Calculated properties

Within r²SCAN, a 2D sheet of ScSb$_3$Se$_4$Te$_2$ (in-plane uniaxial ε = +2%, ⊥ shortest lattice translation) is found to have an electron effective mass m* of 0.20 m_0.
Within r2SCAN+rVV10, Sn$_2$RuSe$_6$ (space group C2/m, monoclinic) is found to have a magnetic moment per atom of 0.00 Bohr magnetons per atom.
Within r2SCAN+U, Cs$_2$UTeI$_5$ (space group I4mm, tetragonal) is found to have a m$_n$* parallel to the (001) plane of 3.5 m_0 and an electron effective mass along the c axis of 18 m_0.
Y4CoAl (space group F-43m) was studied in r²SCAN, where its mean Bader effective charge Q$_B$ of Y equals 1.08 e, its mean Bader effective charge Q$_B$ of Co equals -2.49 e and its mean Bader effective charge Q$_B$ of Al equals -1.59 e.
Within r²SCAN, Ca$_2$MgAu$_2$Al$_3$ (space group Cm, monoclinic) is found to have a density of states at the Fermi level of 0.38 per eV per atom.
LaY$_3$O$_6$ (space group Ia$\bar{3}$, cubic) was studied in r²SCAN, where its Fröhlich α (electrons) equals 2.11, its electron polaron binding energy equals 145 meV, its electron polaron mass equals 0.85 m_0 and its mean longitudinal optical phonon energy equals 67 meV.
InHfTe (space group P4/nmm, tetragonal) was studied in r²SCAN, where its G equals 50 GPa and its Young's modulus E equals 126 GPa.
CuMgZnF$_6$ (space group P4$_2$nm, tetragonal) was studied in r²SCAN (remark: elastically unstable), where its stiffness matrix element C$_{11}$ equals 145 GPa, its stiffness matrix element C$_{12}$ equals 103 GPa, its stiffness matrix element C$_{13}$ equals 89.8 GPa, its stiffness matrix element C$_{33}$ equals 189 GPa, its stiffness matrix element C$_{44}$ equals -18.2 GPa and its stiffness matrix element C$_{66}$ equals 93.3 GPa.
Within r2SCAN+U, Ce$_2$NCl$_3$ (space group Ibam, orthorhombic) is found to have an energy above the convex hull of 0.0 meV/atom and a mass density of 4.60 g/cm^3.
Sr2Bi2Te5 (space group P-3m1) was studied in r2SCAN+rVV10 shifted to the HSE06 gap, where its theoretical offset of the absorption onset above the band gap equals 0.37 eV, its direct absorption edge (α = 10 μm⁻¹) equals 1.86 eV, its absorption coefficient at 589 nm from direct transitions equals 24 per μm and its ideal solar cell efficiency for a 0.5 μm thick absorber with direct absorption only equals 24.4 %.
Within GGA-PBEsol, NaBiS$_2$ (space group R$\bar{3}$m, rhombohedral) is found to have a wavenumber of the lowest-lying optical phonon at the Brillouin zone centre (negative if imaginary) of 92.14 1/cm.
Within r²SCAN, Y$_6$IrS$_5$ (space group C2/m, monoclinic) is found to have a product of resistivity and electron mean free path along the least favourable axis of 33.4 ×10⁻¹⁶ Ω m².
Mg14MnVO16 (space group Pmmm) was studied in r2SCAN+U shifted to the HSE06 gap, where its refractive index along the a axis at 589 nm equals 1.79, its n (E ∥ b, λ = 589 nm) equals 1.77 and its refractive index n$_c$ at 589 nm equals 1.80.
rhombohedral YOF(0001)/rhombohedral AgScO$_2$(01$\bar{1}$2), lattice match 2 was studied in r2SCAN+rVV10 with HSE06 band edges, where its hole barrier from YOF into AgScO$_2$ equals -1.63 eV and its electron barrier from AgScO$_2$ into YOF equals 1.51 eV.
Within r²SCAN, Rb$_2$Gd$_4$Cu$_4$S$_9$ (space group C2/m, monoclinic) is found to have a VBM-referenced center of mass of the occupied Cu 3d partial DOS of -1.80 eV, an occupation n_3p per S atom of 4.9 and a VBM-referenced center of mass of the occupied S 3p partial DOS of -3.10 eV.
Within HSE06+SOC, mobile electrons in Ba$_2$MgC$_6$O$_6$N$_6$ (space group R$\bar{3}$, rhombohedral) is found to have a Seebeck coefficient at 600 K and a carrier concentration of 1e+18 cm⁻³ of -734 uV/K, a Seebeck coefficient at 600 K and a carrier concentration of 1e+19 cm⁻³ of -536 uV/K, a Seebeck coefficient at 600 K and a carrier concentration of 1e+20 cm⁻³ of -338 uV/K and a Seebeck coefficient at 600 K and a carrier concentration of 1e+21 cm⁻³ of -150 uV/K.